First-principles data

According to r²SCAN+rVV10, AlSbO3S (Cmcm, No. 63) has a cell volume V (Z = 4) of 373.2 Å³ and a volume per atom of 15.55 Å³.
According to r²SCAN+rVV10, NaTlCeS3 (P21/m) has a unit cell volume of 302.5 Å³, a number of formula units Z of 2 and a volume per atom of 25.21 Å³.
According to rVV10, Pb2SnI6 (C2/m) has a unit cell volume (Z = 2) of 766.3 Å³ and a volume per atom of 42.57 Å³.
At the PET-MAD-S 1.6 (machine-learned potential) level, BaSiO3 (barium metasilicate) (R-3m, No. 166) shows a conventional cell volume (hexagonal axes, 45 atoms) of 535.0 Å³.
At the r²SCAN level, BaSr2WO6 (F-43m) shows a conventional cell volume of 626.4 Å³ and a number of atoms in the cell of 40.
At the CHGNet 0.3.0 (machine-learned potential) level, CoNi2Si6 (I4/mmm, No. 139) shows a volume of the conventional unit cell of 234.6 Å³, a number of formula units Z of 2 and a volume per atom of 13.03 Å³.
At the GGA-PBE level, beta-AgMgSb shows a unit-cell volume of 136.9 Å³ and a number of atoms in the cell of 6.
According to HSE, Cu4AuSc5O10 (P-1, No. 2) has a conventional cell volume of 259.6 Å³ and a number of formula units Z of 1.
At the r²SCAN level, Sc4ZrCo5 (P4/mmm, No. 123) shows a cell volume V (Z = 1) of 157.2 Å³.
At the OFR2 level, NbPd2 (Immm, No. 71) shows a cell volume of 91.85 Å³, a number of atoms in the cell of 6 and a volume per atom of 15.31 Å³.
According to r²SCAN+rVV10, YGaS3 (R3m, No. 160) has a unit-cell volume (hexagonal axes) of 347.4 Å³ and a number of atoms in the cell of 15.
At the WC level, PtAu (Pm-3m, No. 221) shows a unit cell volume (2 atoms) of 32.50 Å³.
According to r²SCAN+rVV10, TlZrTeSe (P3m1, No. 156) has a unit cell volume (4 atoms) of 119.0 Å³.
According to GGA-PBEsol, Ga5Al3N4P4 (R3m, No. 160) has a volume of the unit cell (hexagonal axes) of 737.9 Å³ and a number of formula units Z of 3.
At the HSE level, Ga5PSb4 (Imm2, No. 44) shows a unit cell volume (20 atoms) of 539.3 Å³ and a volume per atom of 26.96 Å³.
At the r²SCANh level, 6H-perovskite Ba3MgSb2O9 shows a unit cell volume (30 atoms) of 426.6 Å³.
According to GGA-PBEsol, In5N4Sb (R3m, No. 160) has a conventional cell volume (hexagonal axes, Z = 3) of 550.2 Å³.
According to r²SCAN+rVV10, Rb3CaY3Te7 (R3m, No. 160) has a unit cell volume (hexagonal axes) of 1527 Å³ and a number of atoms in the cell of 42.
At the MACE-MPA-0+D3(BJ) (machine-learned potential) level, AlBN2 (Pmm2) (remark: doubtful: it relaxed to a cell whose proportions differ from the given one's by over 8%) shows a unit-cell volume (16 atoms) of 199.5 Å³ and a volume per atom of 12.47 Å³.
According to r²SCAN, half-Heusler YNiBi (F-43m, No. 216) has a cell volume V (Z = 4) of 268.3 Å³ and a volume per atom of 22.36 Å³.
At the rev-vdW-DF2 level, NaSr2Ca2B3N6 (Fmmm, No. 69) shows a unit cell volume of 807.3 Å³ and a number of atoms in the cell of 56.
According to r²SCAN+rVV10, Ag2CdGeSe4 (I-4, No. 82) has a unit cell volume (16 atoms) of 417.0 Å³.
At the r²SCAN level, HfAu5 (Cmmm, No. 65) shows a cell volume (12 atoms) of 216.5 Å³ and a volume per atom of 18.04 Å³.
According to PET-MAD-S 1.6 (machine-learned potential), Cs3RhCl6 (R-3) has a conventional cell volume (hexagonal axes, Z = 3) of 1022 Å³.